{"compound": "TlPdSr", "space_group": "P-62m, #189", "method": "PBEsol", "remark": "without LO-TO splitting", "highest Γ-point phonon frequency [cm⁻¹]": 134}
{"compound": "ZrS1.872O0.128", "space_group": "P-3m1", "system": "random alloy", "method": "HSE06", "calculated fundamental gap including spin–orbit effects [eV]": 1.82, "lowest direct bandgap Eg^dir at the computed k-points [eV]": 2.66, "calculated band-gap bowing [eV]": 2.64}
{"compound": "(101)-oriented Zn2LaPN4 surface", "space_group": "I-42m, #121", "method": "r²SCAN", "specific surface energy [J/m²]": 1.6}
{"compound": "Pt2Ni5", "space_group": "C2/c, #15", "method": "r²SCAN", "PDOS(EF) of nickel 3d orbitals per eV per atom of Ni": 1.12, "PDOS(EF) of platinum 5d orbitals per eV per atom of Pt": 0.50}